Calculated properties

PBEsol run on orthorhombic intermetallic Pd₅Mn (No. 65) finished: volume of the unit cell (12 atoms) = 172.5 Å³
r2SCAN run on γ'-molybdenum monocarbide (No. 194) finished: unit cell volume = 83.33 Å³, number of atoms in the cell = 8
r2SCAN run on NbMo (Pm-3m) finished: conventional cell volume (Z = 1) = 33.36 Å³, volume per atom = 16.68 Å³
r2SCAN run on tetragonal ZrCuGeSi (No. 129) finished: cell volume = 128.0 Å³, number of formula units Z = 2, volume per atom = 16.00 Å³
r²SCANh run on cubic Na₂SrGe (sodium strontium germanide) (No. 225) finished: unit-cell volume = 408.8 Å³, number of formula units Z = 4
r2SCAN run on orthorhombic intermetallic La₂NiPt (No. 38) finished: unit cell volume (8 atoms) = 193.3 Å³, volume per atom = 24.16 Å³
BEEF-vdW run on tetragonal V₂MoWO₁₀ (vanadium molybdenum tungsten oxide) (No. 81) (remark: not the ground state; doubtful: it relaxed to a cell whose proportions differ from the given one's by over 8%) finished: unit cell volume = 214.5 Å³, number of atoms in the cell = 14
r2SCAN run on tetragonal NaCrSe (sodium chromium selenide) (No. 129) finished: cell volume V = 122.3 Å³, number of atoms in the cell = 6
r²SCAN+rVV10 run on orthorhombic K₃TaSe₂S₂ (No. 42) finished: unit cell volume = 963.5 Å³, number of formula units Z = 4, volume per atom = 30.11 Å³
HISS run on CsUF6 (R-3) finished: unit cell volume (hexagonal axes, Z = 3) = 500.2 Å³
MACE-MPA-0 (machine-learned potential) run on TaNi2 (I4/mmm) finished: conventional cell volume (6 atoms) = 80.30 Å³
MS-PBEl run on orthorhombic intermetallic Zr₃Ta₂Al (No. 65) finished: cell volume (12 atoms) = 240.4 Å³
rev-vdW-DF2 run on TeAsBr (P3m1) finished: unit cell volume = 86.01 Å³, number of formula units Z = 1
PBEsol run on cubic zirconium mononitride finished: cell volume (8 atoms) = 94.46 Å³
PBE run on cubic ytterbium (No. 225) finished: unit cell volume = 138.3 Å³, number of atoms in the cell = 4, volume per atom = 34.57 Å³
PET-OMAD-S (machine-learned potential) run on WS3 (Pmma) finished: volume of the conventional unit cell = 228.0 Å³, number of atoms in the cell = 8
r2SCAN run on hexagonal Cs₂KP (cesium potassium phosphide) (No. 194) finished: volume of the unit cell = 335.4 Å³, number of formula units Z = 2
rVV10 run on TiWS2Te2 (P-6m2) finished: unit-cell volume = 136.3 Å³, number of formula units Z = 1, volume per atom = 22.72 Å³
r2SCAN run on K2TiSi3O9 (P63/m) finished: volume of the unit cell (Z = 2) = 395.4 Å³
HSE06 run on BeSi2CN2 (Cmc21) finished: unit-cell volume (Z = 4) = 214.8 Å³, volume per atom = 8.950 Å³
PET-OMat-S (machine-learned potential) run on monoclinic Ta₂MoO₆ (tantalum molybdenum oxide) (No. 12) finished: unit cell volume (18 atoms) = 221.5 Å³, volume per atom = 12.30 Å³
PBE+D3(BJ) run on tetragonal CuSnO₂ (copper tin oxide) (No. 99) finished: conventional cell volume (4 atoms) = 60.21 Å³
PET-OMat-S (machine-learned potential) run on rhombohedral MnNiAs₂O₆ (No. 160) finished: unit-cell volume (hexagonal axes) = 384.3 Å³, number of formula units Z = 3
r2SCAN run on trigonal intermetallic Ba₂CaSn₆ (No. 164) finished: unit-cell volume (Z = 1) = 290.4 Å³